crystal  space group  theory  remark  result
orthorhombic BaNi2P4  Immm, orthorhombic  r2SCAN + SOC  The undoped crystal's own electrons and holes change the coefficient by 10 μV/K or more up to 10²¹ per cm³ at 300 K, up to 10²¹ at 600 K and up to 10²¹ at 900 K, and the second set's often at heavier doping and lower temperature too. Those values hang on the overlap, and on giving electrons and holes the same relaxation time. r2SCAN can close a real gap. HSE06 gives these bands no gap  undoped carriers of each sign (300 K) 2.3e+21 per cm³; undoped carriers of each sign (600 K) 2.4e+21 per cm³; undoped carriers of each sign (900 K) 2.5e+21 per cm³
trigonal BiTeI  P3m1, trigonal  HSE06 + SOC  -  undoped carriers of each sign (300 K) 2e+15 per cm³; undoped carriers of each sign (600 K) 3.5e+17 per cm³; undoped carriers of each sign (900 K) 2.9e+18 per cm³
rocksalt LaAs  -  r2SCAN + SOC  The undoped crystal's own electrons and holes change the coefficient by 10 μV/K or more up to 10¹⁹ per cm³ at 300 K, up to 10²⁰ at 600 K and up to 10²⁰ at 900 K, and the second set's often at heavier doping and lower temperature too. Those values, of which some even have their sign reversed, hang on the overlap, and on giving electrons and holes the same relaxation time. r2SCAN can close a real gap. HSE06 gives these bands no gap  undoped carriers of each sign (300 K) 1.4e+19 per cm³; undoped carriers of each sign (600 K) 3.4e+19 per cm³; undoped carriers of each sign (900 K) 6.7e+19 per cm³
Cu2ZrSeS2  C2/m  r2SCAN + SOC  The undoped crystal's own electrons and holes change the coefficient by 10 μV/K or more up to 10¹⁸ per cm³ at 600 K and up to 10¹⁹ at 900 K, and the second set's often at heavier doping and lower temperature too. Those values hang on the gap, and on giving electrons and holes the same relaxation time. r2SCAN usually makes a gap too narrow. HSE06 gives these bands a gap of 1.23 eV  undoped carriers of each sign (600 K) 1.1e+17 per cm³; undoped carriers of each sign (900 K) 2.3e+18 per cm³
triclinic BaCu2GeSeS3  P1, triclinic  r2SCAN + SOC  The undoped crystal's own electrons and holes change the coefficient by 10 μV/K or more up to 10¹⁸ per cm³ at 900 K, and the second set's often at heavier doping and lower temperature too. Those values hang on the gap, and on giving electrons and holes the same relaxation time. r2SCAN usually makes a gap too narrow. HSE06 gives these bands a gap of 1.60 eV  undoped carriers of each sign (600 K) 1.5e+16 per cm³; undoped carriers of each sign (900 K) 3.8e+17 per cm³
rhombohedral Bi3AsTe6  R3m, rhombohedral  r2SCAN + SOC  The undoped crystal's own electrons and holes change the coefficient by 10 μV/K or more up to 10¹⁹ per cm³ at 300 K, up to 10²⁰ at 600 K and up to 10²⁰ at 900 K, and the second set's often at heavier doping and lower temperature too. Those values, of which some even have their sign reversed, hang on the gap, and on giving electrons and holes the same relaxation time. r2SCAN usually makes a gap too narrow. HSE06 gives these bands a gap of 0.07 eV  undoped carriers of each sign (300 K) 2.6e+18 per cm³; undoped carriers of each sign (600 K) 1.5e+19 per cm³; undoped carriers of each sign (900 K) 4.2e+19 per cm³
BiZrO4  P-1  r2SCAN + SOC  The undoped crystal's own electrons and holes change the coefficient by 10 μV/K or more up to 10¹⁸ per cm³ at 900 K, and the second set's often at heavier doping and lower temperature too. Those values hang on the gap, and on giving electrons and holes the same relaxation time. r2SCAN usually makes a gap too narrow. HSE06 gives these bands a gap of 2.26 eV  undoped carriers of each sign (900 K) 5.1e+16 per cm³
half-Heusler ScPdSb  F-43m  HSE06 + SOC  -  undoped carriers of each sign (300 K) 1.4e+16 per cm³; undoped carriers of each sign (600 K) 1.9e+18 per cm³; undoped carriers of each sign (900 K) 1.2e+19 per cm³
HoAs  Fm-3m  DFT-HSE06  -  undoped carriers of each sign (300 K) 2.8e+20 per cm³; undoped carriers of each sign (600 K) 2.9e+20 per cm³; undoped carriers of each sign (900 K) 3.1e+20 per cm³
rhombohedral LuHCl  R-3m, rhombohedral  HSE06 + SOC  -  undoped carriers of each sign (300 K) 4.8e+20 per cm³; undoped carriers of each sign (600 K) 5e+20 per cm³; undoped carriers of each sign (900 K) 5.3e+20 per cm³
tetragonal BaBiSe2F  P4/nmm, tetragonal  HSE06 + SOC  -  undoped carriers of each sign (300 K) 1.3e+15 per cm³; undoped carriers of each sign (600 K) 5.7e+17 per cm³; undoped carriers of each sign (900 K) 5.6e+18 per cm³
triclinic Sc2S3  P-1, triclinic  r2SCAN + SOC  -  undoped carriers of each sign (900 K) 1.6e+16 per cm³
half-Heusler TaFeSb  F-43m  r2SCAN + SOC  The undoped crystal's own electrons and holes change the coefficient by 10 μV/K or more up to 10¹⁸ per cm³ at 900 K, and the second set's often at heavier doping and lower temperature too. Those values hang on the gap, and on giving electrons and holes the same relaxation time. HSE06 gives these bands a gap of 1.57 eV  undoped carriers of each sign (600 K) 6.8e+15 per cm³; undoped carriers of each sign (900 K) 4.3e+17 per cm³
LaAsTe  Pnma  r2SCAN + SOC  The undoped crystal's own electrons and holes change the coefficient by 10 μV/K or more up to 10¹⁸ per cm³ at 300 K, up to 10¹⁹ at 600 K and up to 10²⁰ at 900 K, and the second set's often at heavier doping and lower temperature too. Those values hang on the gap, and on giving electrons and holes the same relaxation time. r2SCAN usually makes a gap too narrow. HSE06 gives these bands a gap of 0.39 eV  undoped carriers of each sign (300 K) 2.2e+17 per cm³; undoped carriers of each sign (600 K) 5.6e+18 per cm³; undoped carriers of each sign (900 K) 2.4e+19 per cm³
monoclinic AgBi2Se3Cl  P2_1/m, monoclinic  r2SCAN + SOC  The undoped crystal's own electrons and holes change the coefficient by 10 μV/K or more up to 10¹⁸ per cm³ at 600 K and up to 10¹⁹ at 900 K, and the second set's often at heavier doping and lower temperature too. Those values hang on the gap, and on giving electrons and holes the same relaxation time. r2SCAN usually makes a gap too narrow. HSE06 gives these bands a gap of 0.81 eV  undoped carriers of each sign (300 K) 1e+15 per cm³; undoped carriers of each sign (600 K) 6.1e+17 per cm³; undoped carriers of each sign (900 K) 7.2e+18 per cm³
orthorhombic SnGeS2  Pmc2_1, orthorhombic  HSE06 + SOC  -  undoped carriers of each sign (600 K) 1.8e+14 per cm³; undoped carriers of each sign (900 K) 2.6e+16 per cm³